Computed values

r2SCAN predicts that Pt2Cu3 in I4/mmm, no. 139 has a cell volume V of 130.4 Å³ and a number of atoms in the cell of 10.
PBEsol predicts that KLaCs2I6 in R3, no. 146 has a cell volume V (hexagonal axes) of 1537 Å³, a number of atoms in the cell of 30 and a volume per atom of 51.22 Å³.
PBEsol gives Ca4AlGa3O10 in Fmm2 a cell volume V (72 atoms) of 864.8 Å³.
HSEsol gives Li2Be2PSb in P4mm, no. 99 a cell volume V of 90.71 Å³ and a number of formula units Z of 1.
PET-OMat-S (machine-learned potential) gives Co3AlNi2 in P3m1, no. 156 a cell volume V (Z = 1) of 67.64 Å³ and a volume per atom of 11.27 Å³.
GFN1-xTB (tight binding) predicts that GeSi4C5 in R3m, no. 160 has a cell volume V (hexagonal axes) of 351.0 Å³, a number of formula units Z of 3 and a volume per atom of 11.70 Å³.
r2SCAN predicts that La2PdAg in P21/m has a cell volume V (8 atoms) of 217.4 Å³ and a volume per atom of 27.17 Å³.
r2SCAN predicts that KHS in P21/m, no. 11 has a cell volume V of 138.8 Å³ and a number of atoms in the cell of 6.
PBEsol gives MgMnRu4Ga2 in Immm, no. 71 a cell volume V of 431.5 Å³, a number of atoms in the cell of 32 and a volume per atom of 13.48 Å³.
r2SCAN predicts that YScIn2N4 in P4/mmm, no. 123 has a cell volume V (8 atoms) of 103.4 Å³.
MACE-MPA-0 (machine-learned potential) gives TaGe2 in Pnma a cell volume V (Z = 4) of 202.8 Å³.
r2SCAN gives Sr5In2Ga in Pbam, no. 55 a cell volume V of 586.9 Å³ and a number of formula units Z of 2.
PBE gives quaternary Heusler MnCoNiSn a cell volume V (Z = 4) of 220.0 Å³ and a volume per atom of 13.75 Å³.
rev-vdW-DF2 gives WMo6C7 in P-6m2, no. 187 a cell volume V of 144.7 Å³ and a number of atoms in the cell of 14.
PET-OMat-S (machine-learned potential) gives Zr2Ga6C in Fm-3m, no. 225 a cell volume V of 598.3 Å³ and a number of atoms in the cell of 36.
LDA gives ScZn2NiB in P4/mmm, no. 123 a cell volume V of 63.81 Å³ and a number of atoms in the cell of 5.